First-principles data

DFT (r2SCAN) gives half-Heusler GeNiZr in F-43m, no. 216 (at 300 K) a lattice thermal conductivity of 20 W/(m K), an isotopically pure lattice thermal conductivity of 24 W/(m K), a lattice thermal conductivity in 100 nm grains of 13 W/(m K), a lattice thermal diffusivity of 8.8 mm²/s, an isochoric heat capacity of 2.29 MJ/(m³ K) and a heat capacity weighted anharmonic linewidth percent of frequency of 0.43. DFT (r2SCAN) predicts that AsFO4Zr in C2/m, no. 12 (at 300 K) has a frequency below which heat is carried (50%) of 69 cm-1 and a frequency below which heat is carried (90%) of 249 cm-1. DFT (r2SCAN) gives Pd3Au4Zn4 in Immm an absorption of a small sphere in water (400 to 700 nm) of 29 μm²/μm³ and an absorption of a small sphere in water (700 to 1350 nm) of 2.5 μm²/μm³. DFT (r2SCAN) predicts that Au2ZnSb (gold zinc antimonide) in R-3m, no. 166 has a colour CIELAB (L*) of 91, a colour CIELAB (a*) of 0.00, a colour CIELAB (b*) of 1 and a colour CIELAB (C*) of 1. DFT (r2SCAN) gives Al2BaO7Sb2 in R32, no. 155 (at 600 K) a lattice thermal conductivity of 1.5 W/(m K), an isotopically pure lattice thermal conductivity of 1.5 W/(m K), a lattice thermal conductivity in 100 nm grains of 1.3 W/(m K), a lattice thermal diffusivity of 0.68 mm²/s, an isochoric heat capacity of 2.19 MJ/(m³ K) and a heat capacity weighted anharmonic linewidth percent of frequency of 4.7. As measured, Ba3NiNb2O9 (1:2 ordered hexagonal perovskite, P-3m1) has a density of 6.554 g/cm³ (theoretical density from lattice parameters). DFT (PBEsol) predicts that Ba3NiNb2O9 (barium nickel niobate) in P63/mmc, no. 194 has a density of 6.47 g/cm³. B3LYP gives Ca2BO3F in R-3c a bulk modulus of 54 GPa. DFT (r2SCAN) gives Sn(SeO3)2 (tin(IV) selenite) in P21/c, no. 14 a highest mode slope of 6.2 cm-1/GPa, a highest mode Gruneisen parameter of 0.25, a least Gruneisen parameter of modes from 50 cm-1 of -0.3 and a bulk modulus of 36 GPa. DFT (r2SCAN) gives Cu5O2(SeO3)2Cl2 in P21/c a net moment of 0.00 μB/atom. DFT (PBEsol) predicts that Ce2Fe3CoP4 in C222 has a mean distance from Co to its 4 nearest neighbours of 2.191 Å. DFT (r2SCAN) predicts that intermetallic Sr6Ag5In in Immm, no. 71 has an electrons per atom (filled shells, Ag 4d) of 9.9, a band centre from the Fermi level (filled shells, Ag 4d) of -4.83 eV, an electrons per atom (filled shells, In 5s) of 1.7, a band centre from the Fermi level (filled shells, In 5s) of -5.15 eV, an electrons per atom (filled shells, In 5p) of 3.3 and a band centre from the Fermi level (filled shells, In 5p) of -1.02 eV. r²SCAN+rVV10 gives CsAgZnCl5 (cesium silver zinc chloride) in C2/c, no. 15 a mean electron mass of 1.10 m_e. DFT (r2SCAN) gives CuPtF6 (copper platinum fluoride) in P-1, no. 2 (at 600 K) a frequency below which heat is carried in 100 nm grains (50%) of 55 cm-1 and a frequency below which heat is carried in 100 nm grains (90%) of 171 cm-1. DFT (r2SCAN) gives BaNiIrP2 (barium nickel iridium phosphide) in I-4m2, no. 119 an electrons per atom (filled shells, Ba 5p) of 6.0, a band centre from the Fermi level (filled shells, Ba 5p) of -14.04 eV, an electrons per atom (filled shells, Ni 3d) of 8.9, a band centre from the Fermi level (filled shells, Ni 3d) of -2.52 eV, an electrons per atom (filled shells, Ir 5d) of 8.0 and a band centre from the Fermi level (filled shells, Ir 5d) of -4.14 eV. r²SCAN+rVV10 gives a SrHg (100)/Nb3Au (100) junction a work of separation of 2.36 J/m², a shortest distance across of 2.68 Å and a contact potential of -0.750 eV. r²SCANh predicts that C6H6AlIO2 in P-1, no. 2 (at 1 GPa) has a theoretical smallest direct gap of 3.935 eV. DFT (r2SCAN) predicts that Ba2F2O in Ibam, no. 72 has a nearest neighbours (Ba–O) of 2.52 Å and a nearest neighbours (Ba–F) of 2.71 Å. r²SCAN+rVV10 gives W2Se3S in P-6m2 a vibrational free energy (50 K) of 39 meV/atom, a vibrational free energy (100 K) of 36 meV/atom, a vibrational free energy (200 K) of 22 meV/atom, a vibrational free energy (298 K) of -3 meV/atom, a vibrational free energy (600 K) of -121 meV/atom and a vibrational free energy (1000 K) of -335 meV/atom. SevenNet-0 (machine-learned potential) gives Mg3N2 (magnesium nitride) in P63/mmc, no. 194 (-2.25% biaxial strain in the (0001) plane, other dimensions held) a lowest optical phonon at the zone centre (negative if imaginary) of 126.8 cm⁻¹. DFT (r2SCAN) gives the (010) face of PdO2 (palladium dioxide) in Pnnm, no. 58 (top layer half a plane of O, then Pd, 2 O and Pd) a work function of 7.58 eV. r²SCAN+rVV10 gives Ba3YSe4 (barium yttrium selenide) in Cmmm, no. 65 a reflectance (450 nm) of 16 %, a reflectance (550 nm) of 11 %, a reflectance (633 nm) of 8 % and a reflectance (650 nm) of 7 %. DFT (r2SCAN) gives amorphous Ti-Ta-P (24 at.% Ta and 12 at.% P, balance Ti) (remark: a learned potential made the glass) a density of 7.682 g/cm³, a mean coordination of 12.197, a mean bond length of 2.882 Å and a formation energy of -0.232 eV/atom. PET-MAD-S 1.6 (machine-learned potential) predicts that intermetallic MgCuInSn in P3m1, no. 156 has a lowest optical phonon at the zone centre (negative if imaginary) of 76.78 cm⁻¹. DFT (r2SCAN) gives Sr2Ta5O9 (strontium tantalum oxide) in P4/mmm, no. 123 a plasma frequency of 3.18 eV, a rms Fermi velocity of 6.19 ×10⁵ m/s, a resistivity times mean free path of 30.7 ×10⁻¹⁶ Ω m², a lowest plasma frequency of 1.12 eV, a highest plasma frequency of 3.81 eV and a resistivity times mean free path along best axis of 21.5 ×10⁻¹⁶ Ω m².